DFT results

At the r²SCAN level, Pd$_5$Ni$_2$ [I4/mmm, No. 139] shows a unit cell volume of 192.5 Å³, a number of atoms in the cell of 14 and a volume per atom of 13.75 Å³.
According to PBEsol, PdNi5 [P-62m] has a unit cell volume of 67.17 Å³ and a number of formula units Z of 1.
According to MACE-MPA-0 (machine-learned potential), silver indium telluride [R3m, No. 160] has a unit cell volume (hexagonal axes, 12 atoms) of 422.3 Å³.
At the r2SCAN+D4 level, BiLi$_3$Se$_2$Br$_2$ [P3m1, No. 156] shows a unit cell volume of 203.7 Å³, a number of formula units Z of 1 and a volume per atom of 25.46 Å³.
At the r²SCAN level, Ga$_3$Pd$_7$ [C2/m, No. 12] shows a conventional cell volume (20 atoms) of 293.0 Å³.
According to PBE, GeSi7C8 [Pm] has a unit cell volume of 172.4 Å³ and a number of formula units Z of 1.
According to r²SCAN, Sn$_2$Al$_3$AgCa$_3$ [P$\bar{6}$2m, No. 189] has a unit cell volume (9 atoms) of 210.5 Å³.
According to r²SCAN, MgSiB$_2$O$_6$ [R$\bar{3}$, No. 148] has a unit cell volume (hexagonal axes) of 245.1 Å³ and a number of atoms in the cell of 30.
According to r2SCAN+rVV10, NbCuAg$_2$Te$_4$ [P$\bar{4}$2m, No. 111] has a cell volume of 236.7 Å³ and a number of atoms in the cell of 8.
According to r²SCAN, Zr$_3$O$_3$N$_2$ [C2/c, No. 15] has a unit-cell volume (32 atoms) of 405.1 Å³.
At the LDA level, Mo$_2$VTaO$_{11}$ [R3m, No. 160] shows a cell volume (hexagonal axes) of 634.9 Å³ and a number of formula units Z of 3.
At the vdW-DF3-opt2 level, W$_{18}$RuS$_{35}$ [P3m1, No. 156] shows a conventional cell volume of 956.3 Å³ and a number of atoms in the cell of 54.
According to PET-OMat-S (machine-learned potential), TaBiBa$_2$O$_6$ [R$\bar{3}$, No. 148] has a unit cell volume (hexagonal axes) of 487.0 Å³ and a number of formula units Z of 3.
According to mBEEF, B$_7$N$_6$Sb [R3m, No. 160] has a volume of the conventional unit cell (hexagonal axes) of 320.3 Å³, a number of formula units Z of 3 and a volume per atom of 7.626 Å³.
According to PBEsol, C15 Os$_2$La has a conventional cell volume of 449.5 Å³, a number of formula units Z of 8 and a volume per atom of 18.73 Å³.
According to r2SCAN+U, Mn$_5$O$_8$ [R$\bar{3}$m, No. 166] has a cell volume (hexagonal axes, Z = 3) of 416.9 Å³.
At the r2SCAN+rVV10 level, VTaTe$_4$ [P2/m, No. 10] shows a cell volume of 165.8 Å³ and a number of formula units Z of 1.
At the PBE level, ZnSn$_2$MgO$_4$ [Pmmm, No. 47] shows a volume of the conventional unit cell of 111.6 Å³ and a number of formula units Z of 1.
According to r²SCAN, InAgPBr [I2$_1$2$_1$2$_1$, No. 24] has a unit cell volume of 458.8 Å³ and a number of formula units Z of 4.
At the PBEsol level, gadolinium scandate [P3m1, No. 156] shows a unit cell volume of 62.21 Å³ and a number of formula units Z of 1.
According to LDA, ZrPbO$_2$Se [P4/mmm, No. 123] has a cell volume (5 atoms) of 90.60 Å³.
According to r²SCAN, Sn$_4$ZnAu$_3$Sr$_2$ [P$\bar{4}$m2, No. 115] has a unit cell volume (Z = 1) of 248.2 Å³.
At the SevenNet-0 (machine-learned potential) level, HfZrPb$_2$O$_6$ [R3m, No. 160] shows a unit cell volume (hexagonal axes) of 448.7 Å³ and a number of formula units Z of 3.
According to SevenNet-0 (machine-learned potential), WTiO$_5$ [Amm2, No. 38] has a conventional cell volume (Z = 2) of 187.7 Å³.
At the HSE06 level, SnMgH$_6$ [R$\bar{3}$, No. 148] shows a conventional cell volume (hexagonal axes) of 262.1 Å³, a number of atoms in the cell of 24 and a volume per atom of 10.92 Å³.
According to r²SCAN, IrSr$_2$SiSe$_6$ [P2$_1$, No. 4] has a unit cell volume of 2082 Å³ and a number of atoms in the cell of 80.
According to SevenNet-l3i5 (machine-learned potential), Mg3CdCo2Te6 [Pm] has a cell volume V of 366.7 Å³ and a number of atoms in the cell of 12.
At the r²SCAN level, Li2BeCl4 [I-4] shows a unit cell volume of 290.1 Å³ and a number of atoms in the cell of 14.
According to r²SCAN, CoBaS$_2$O$_8$ [C2/m, No. 12] has a unit-cell volume of 331.3 Å³ and a number of formula units Z of 2.
At the r²SCAN level, Mg2ZnWN4 [I-42m] shows a conventional cell volume of 202.1 Å³ and a number of formula units Z of 2.
According to r²SCAN, Pt$_9$RhTi$_2$ [P4/mmm, No. 123] has a volume of the conventional unit cell (Z = 1) of 180.2 Å³.
At the r²SCAN level, Ge$_2$Nb$_3$Te$_5$ [Pm$\bar{3}$m, No. 221] shows a cell volume V (Z = 4) of 920.8 Å³ and a volume per atom of 23.02 Å³.